DFT results

## tetragonal KLaF4 (potassium lanthanum fluoride) (P4/mmm)
r2SCAN results
cell volume (6 atoms): 102.6 Å³

## tetragonal MgNi2AuN (magnesium nickel gold nitride) (P4/mmm)
PBEsol results
cell volume (5 atoms): 59.32 Å³
volume per atom: 11.86 Å³

## B33 ZrPd
revTPSS results
cell volume (Z = 4): 148.3 Å³
volume per atom: 18.54 Å³

## orthorhombic RaNiF4 (radium nickel fluoride) (Cmc2_1)
r²SCAN+U results
volume of the conventional unit cell (Z = 4): 358.8 Å³

## rhombohedral MgLu2TiO6 (magnesium lutetium titanium oxide) (R-3)
PBEsol results
unit cell volume (hexagonal axes, Z = 3): 341.1 Å³
volume per atom: 11.37 Å³

## triclinic BiRuO5 (bismuth ruthenium oxide) (P1)
r²SCAN+rVV10 results
cell volume V: 220.5 Å³
number of formula units Z: 2
volume per atom: 15.75 Å³

## monoclinic Ti3Ni3PtAs4 (titanium nickel platinum arsenide) (Cm)
PBEsol results
conventional cell volume: 356.0 Å³
number of atoms in the cell: 22
volume per atom: 16.18 Å³

## MgGaBSe2STe (P1)
HSE06 results
cell volume V: 167.5 Å³
number of formula units Z: 1
volume per atom: 23.93 Å³